When Mn7 Zr6(001) [C2/m] is calculated with RPBE, the adsorption energy of atomic oxygen at the GGA-RPBE level is -2.84 eV.